DFT-r2SCAN gives intermetallic Sc₅Mg₂Ag₂Zn [#127] a distance to the convex hull of 88 meV per atom, a cohesive energy per atom of 3.20 eV per atom, a D(EF) of 0.81 per eV per atom, a bare linear specific-heat coefficient γb of 19.0 mJ/(mol K²) and a density of 4.16 g/cm3. DFT-r2SCAN gives La2Sc4Si3O2 [I4/mmm] a distance to the convex hull of 37 meV per atom, a cohesive energy per atom of 5.69 eV per atom, a D(EF) of 0.33 per eV per atom, a bare linear specific-heat coefficient γb of 8.7 mJ/(mol K²) and a density of 4.35 g/cm3. DFT-r2SCAN predicts that BaPd₂SnAs (barium palladium tin arsenide) [#139] has a distance to the convex hull of 25 meV per atom, a cohesive energy per atom of 4.09 eV per atom, a D(EF) of 0.36 per eV per atom, a bare linear specific-heat coefficient γb of 4.25 mJ/(mol K²), a density of 8.00 g/cm3 and a ΔEf with SOC of -0.814 eV per atom. DFT-r2SCAN predicts that Zr2TiPt [P4/mmm] has a distance to the convex hull of 83 meV per atom, a cohesive energy per atom of 6.00 eV per atom, a D(EF) of 0.78 per eV per atom, a bare linear specific-heat coefficient γb of 7.32 mJ/(mol K²), a density of 9.12 g/cm3 and a ΔEf with SOC of -0.562 eV per atom. DFT-r2SCAN predicts that Ca₂YRh₄Sb₃ (calcium yttrium rhodium antimonide) [#115] has a distance to the convex hull of 66 meV per atom, a cohesive energy per atom of 4.61 eV per atom, a D(EF) of 0.44 per eV per atom, a bare linear specific-heat coefficient γb of 10.4 mJ/(mol K²), a density of 7.25 g/cm3 and a ΔEf with SOC of -0.835 eV per atom. DFT-r2SCAN predicts that Pd₇ZnAs₂ (palladium zinc arsenide) [#139] has a distance to the convex hull of 18 meV per atom, a cohesive energy per atom of 3.99 eV per atom, a D(EF) of 0.35 per eV per atom, a bare linear specific-heat coefficient γb of 8.3 mJ/(mol K²) and a density of 10.08 g/cm3. DFT-r2SCAN gives intermetallic ZrPtAg [#107] a distance to the convex hull of 109 meV per atom, a cohesive energy per atom of 5.44 eV per atom, a D(EF) of 0.36 per eV per atom, a bare linear specific-heat coefficient γb of 2.55 mJ/(mol K²), a density of 12.06 g/cm3 and a ΔEf with SOC of -0.679 eV per atom. DFT-r2SCAN predicts that intermetallic ZrPdZn₄ [#191] has a distance to the convex hull of 26 meV per atom, a cohesive energy per atom of 3.00 eV per atom, a D(EF) of 0.27 per eV per atom, a bare linear specific-heat coefficient γb of 3.78 mJ/(mol K²) and a density of 8.25 g/cm3. DFT-r2SCAN gives ordered NiGe₀.₅Si₀.₅ [#26] a distance to the convex hull of 47 meV per atom, a cohesive energy per atom of 4.81 eV per atom, a D(EF) of 0.27 per eV per atom, a bare linear specific-heat coefficient γb of 1.26 mJ/(mol K²) and a density of 7.19 g/cm3. DFT-r2SCAN predicts that intermetallic Ta₄Nb₄Rh [#139] has a distance to the convex hull of 0.0 meV per atom, a cohesive energy per atom of 7.19 eV per atom, a D(EF) of 0.85 per eV per atom, a bare linear specific-heat coefficient γb of 18.00 mJ/(mol K²), a density of 12.71 g/cm3 and a ΔEf with SOC of -0.190 eV per atom. DFT-r2SCAN gives intermetallic Zr₃RhIr₂ [#71] a distance to the convex hull of 0.0 meV per atom, a cohesive energy per atom of 7.10 eV per atom, a D(EF) of 0.46 per eV per atom, a bare linear specific-heat coefficient γb of 6.48 mJ/(mol K²), a density of 11.52 g/cm3 and a ΔEf with SOC of -0.960 eV per atom. DFT-r2SCAN predicts that intermetallic Fe₂PdPt [#65] has a distance to the convex hull of 0.0 meV per atom, a cohesive energy per atom of 5.02 eV per atom, a D(EF) of 0.59 per eV per atom, a bare linear specific-heat coefficient γb of 5.56 mJ/(mol K²), a density of 12.43 g/cm3 and a ΔEf with SOC of -0.235 eV per atom.